| crystal | symmetry | system | method | result |
|---|---|---|---|---|
| ordered HgSe0.8S0.2 | R3m | negative charge carriers (e⁻) | HSE06+SOC | S (300 K, doping 1e+18 cm⁻³) -85 uV/K; S (300 K, doping 1e+19 cm⁻³) -45 uV/K |
| Bi2MgO4 | C2/m | negative charge carriers (e⁻) | HSE06+SOC | S (300 K, doping 1e+18 cm⁻³) -432 uV/K; S (300 K, doping 1e+19 cm⁻³) -239 uV/K; S (300 K, doping 1e+20 cm⁻³) -83 uV/K |